First-principles data

According to r²SCAN, Ge1 Sc1 Zn1 (P6$_3$/mmc) has a resistivity ρ at 300 K of 31.9 μΩ cm.
According to r²SCAN, Al1 Mg1 Y2 (P4/mmm) (lattice fixed to that of Y$_2$ZnAl) has a resistivity ρ at 300 K of 39.9 μΩ cm.